DFT results

Task: estimate the r²SCAN+rVV10 result for LiTl2PaSe4 (space group P2/m, no. 10).
Answer: electron DOS effective mass 5.0 m₀, N_c at room temperature 2.8e+20 per cm³, energy separation between the two lowest conduction bands 0.08 eV, hole effective mass 0.74 m₀, m_h* (DOS) 1.0 m₀ and N_v at room temperature 2.6e+19 per cm³

Task: estimate the r²SCAN+rVV10 result for C12H20N2O2 (space group P-1, no. 2).
Answer: electron DOS effective mass 8.0 m₀, N_c at room temperature 5.7e+20 per cm³, energy separation between the two lowest conduction bands 0.08 eV, hole effective mass 3.8 m₀, m_h* (DOS) 3.9 m₀ and N_v at room temperature 2e+20 per cm³

Task: estimate the r²SCAN+U result for LaCu3Co4O12 (space group Im-3, no. 204).
Answer: electron DOS effective mass 4.1 m₀, N_c at room temperature 2.1e+20 per cm³, energy separation between the two lowest conduction bands 0.00 eV, hole effective mass 7.1 m₀, m_h* (DOS) 17 m₀ and N_v at room temperature 1.7e+21 per cm³

Task: estimate the r²SCAN+rVV10 result for TlAuPSe2S (space group C2/m, no. 12).
Answer: electron DOS effective mass 0.59 m₀, N_c at room temperature 1.1e+19 per cm³, energy separation between the two lowest conduction bands 0.31 eV, hole effective mass 0.86 m₀, m_h* (DOS) 1.4 m₀ and N_v at room temperature 4e+19 per cm³

Task: estimate the DFT (r2SCAN) result for Li3Y2PuSe6 (space group C2/m, no. 12).
Answer: electron DOS effective mass 13 m₀, N_c at room temperature 1.1e+21 per cm³, energy separation to the next conduction band of the same spin 0.01 eV, m_h* (DOS) 20 m₀, N_v at room temperature 2.2e+21 per cm³ and energy separation to the next valence band of the same spin 0.11 eV

Task: estimate the DFT (r2SCAN) result for Li2SrOs2O7 (space group I4/mmm, no. 139).
Answer: electron DOS effective mass 4.5 m₀, N_c at room temperature 2.4e+20 per cm³, energy separation to the next conduction band of the same spin 0.00 eV, hole effective mass 1.5 m₀, m_h* (DOS) 4.6 m₀ and N_v at room temperature 2.5e+20 per cm³

Q: What does DFT (r2SCAN) give for Zr3Ni3Sb4 (space group I-43d, no. 220)?
A: The electron DOS effective mass is 0.77 m₀, the N_c at room temperature is 1.7e+19 per cm³, the energy separation between the two lowest conduction bands is 0.00 eV, the hole effective mass is 1.5 m₀, the m_h* (DOS) is 8.9 m₀ and the N_v at room temperature is 6.7e+20 per cm³.

Task: estimate the DFT (r2SCAN) result for PbLuCuSe3 (space group Cmcm, no. 63).
Answer: electron DOS effective mass 1.6 m₀, N_c at room temperature 5e+19 per cm³, energy separation between the two lowest conduction bands 0.29 eV, hole effective mass 0.82 m₀, m_h* (DOS) 1.1 m₀ and N_v at room temperature 3.1e+19 per cm³

Task: estimate the r²SCAN+rVV10 result for CsPb3Br7 (space group C2/m).
Answer: electron DOS effective mass 1.2 m₀, N_c at room temperature 3.2e+19 per cm³, energy separation between the two lowest conduction bands 0.67 eV, hole effective mass 1.4 m₀, m_h* (DOS) 3.9 m₀ and N_v at room temperature 1.9e+20 per cm³

Q: What does DFT (r2SCAN) give for Ba2CrNpS6 (space group C2/m, no. 12)?
A: The electron DOS effective mass is 1.5 m₀, the N_c at room temperature is 4.7e+19 per cm³, the energy separation to the next conduction band of the same spin is 0.11 eV, the hole effective mass is 2.0 m₀, the m_h* (DOS) is 2.1 m₀ and the N_v at room temperature is 7.9e+19 per cm³.

Q: What does DFT (r2SCAN) give for LiGdP2S6 (space group P-1, no. 2)?
A: The electron DOS effective mass is 19 m₀, the N_c at room temperature is 2.1e+21 per cm³, the energy separation to the next conduction band of the same spin is 0.00 eV, the energy separation to the opposite-spin conduction band minimum is 0.17 eV, the hole effective mass is 2.2 m₀ and the m_h* (DOS) is 1.9 m₀.

Task: estimate the DFT (r2SCAN) result for NaRaH3 (space group Pm-3m, no. 221).
Answer: electron DOS effective mass 0.71 m₀, N_c at room temperature 1.5e+19 per cm³, energy separation between the two lowest conduction bands 2.54 eV, hole effective mass 0.79 m₀, m_h* (DOS) 1.6 m₀ and N_v at room temperature 5e+19 per cm³

Task: estimate the DFT (r2SCAN) result for Sr4Al6O12(SO4) (space group I-43m, no. 217).
Answer: electron DOS effective mass 0.47 m₀, N_c at room temperature 8.2e+18 per cm³, energy separation between the two lowest conduction bands 2.08 eV, hole effective mass 21 m₀, m_h* (DOS) 26 m₀ and N_v at room temperature 3.3e+21 per cm³

Task: estimate the r²SCAN+rVV10 result for C10H18O4 (space group P-1, no. 2).
Answer: electron DOS effective mass 4.3 m₀, N_c at room temperature 2.2e+20 per cm³, energy separation between the two lowest conduction bands 2.38 eV, hole effective mass 7.2 m₀, m_h* (DOS) 14 m₀ and N_v at room temperature 1.3e+21 per cm³

Task: estimate the r²SCAN+U result for Ba2AgNi3F12 (space group C2/m, no. 12).
Answer: electron DOS effective mass 8.1 m₀, N_c at room temperature 5.7e+20 per cm³, energy separation to the next conduction band of the same spin 4.01 eV, energy separation to the opposite-spin conduction band minimum 3.72 eV, hole effective mass 6.6 m₀ and m_h* (DOS) 4.3 m₀

Q: What does r²SCAN+rVV10 give for Rb2InHCl6 (space group Cm, no. 8)?
A: The electron DOS effective mass is 0.62 m₀, the N_c at room temperature is 1.2e+19 per cm³, the energy separation between the two lowest conduction bands is 2.45 eV, the hole effective mass is 4.2 m₀, the m_h* (DOS) is 9.3 m₀ and the N_v at room temperature is 7.1e+20 per cm³.

Q: What does r²SCAN+rVV10 give for Rb2Pt3USe6 (space group Fmmm, no. 69)?
A: The electron DOS effective mass is 2.7 m₀, the N_c at room temperature is 1.1e+20 per cm³, the energy separation to the next conduction band of the same spin is 0.04 eV, the energy separation to the opposite-spin conduction band minimum is 0.49 eV, the hole effective mass is 2.8 m₀ and the m_h* (DOS) is 1.6 m₀.

Q: What does DFT (r2SCAN) give for BaRuZnH6 (space group P312)?
A: The electron DOS effective mass is 2.0 m₀, the N_c at room temperature is 7.1e+19 per cm³, the energy separation between the two lowest conduction bands is 2.92 eV, the hole effective mass is 4.7 m₀, the m_h* (DOS) is 14 m₀ and the N_v at room temperature is 1.3e+21 per cm³.

Q: What does r²SCAN+U give for CeMn2Ge4O12 (space group P4/nbm, no. 125)?
A: The electron DOS effective mass is 41 m₀, the N_c at room temperature is 6.6e+21 per cm³, the energy separation to the next conduction band of the same spin is 0.00 eV, the hole effective mass is 15 m₀, the m_h* (DOS) is 10 m₀ and the N_v at room temperature is 8.2e+20 per cm³.

Task: estimate the DFT (r2SCAN) result for CuCmOTe (space group P4/nmm, no. 129).
Answer: electron DOS effective mass 4.3 m₀, N_c at room temperature 2.3e+20 per cm³, energy separation to the next conduction band of the same spin 0.22 eV, hole effective mass 0.51 m₀, m_h* (DOS) 2.1 m₀ and N_v at room temperature 7.7e+19 per cm³

Task: estimate the r²SCAN+rVV10 result for KNa2BiBr6 (space group R3, no. 146).
Answer: electron DOS effective mass 2.7 m₀, N_c at room temperature 1.1e+20 per cm³, energy separation between the two lowest conduction bands 0.09 eV, hole effective mass 5.6 m₀, m_h* (DOS) 10 m₀ and N_v at room temperature 8.2e+20 per cm³

Q: What does r²SCAN+rVV10 give for YBr3 (space group R-3, no. 148)?
A: The electron DOS effective mass is 7.9 m₀, the N_c at room temperature is 5.6e+20 per cm³, the energy separation between the two lowest conduction bands is 0.00 eV, the hole effective mass is 1.5 m₀, the m_h* (DOS) is 2.2 m₀ and the N_v at room temperature is 8.3e+19 per cm³.

Task: estimate the DFT (r2SCAN) result for Cs2TlYF6 (space group Fm-3m, no. 225).
Answer: electron DOS effective mass 2.7 m₀, N_c at room temperature 1.1e+20 per cm³, energy separation between the two lowest conduction bands 0.49 eV, hole effective mass 1.3 m₀, m_h* (DOS) 3.0 m₀ and N_v at room temperature 1.3e+20 per cm³

Q: What does r²SCAN+rVV10 give for C5H10ClN3 (space group P21/c, no. 14)?
A: The electron DOS effective mass is 3.4 m₀, the N_c at room temperature is 1.6e+20 per cm³, the energy separation between the two lowest conduction bands is 0.00 eV, the hole effective mass is 4.1 m₀, the m_h* (DOS) is 6.1 m₀ and the N_v at room temperature is 3.8e+20 per cm³.